1. Ag2CdSnTeSe3 (Cm): r2SCAN+rVV10 ΔHf -0.34 eV/atom
2. Sr3LaO4 (Pm-3m): PBEsol ΔHf -2.80 eV/atom
3. ordered K0.5Na1.5Te (P-4m2): r2SCAN+D4 (remark: doubtful: it includes the strain energy of another functional's geometry) ΔHf -1.10 eV/atom
4. Pr4O3Br4 (Pmm2): r2SCAN ΔHf -2.85 eV/atom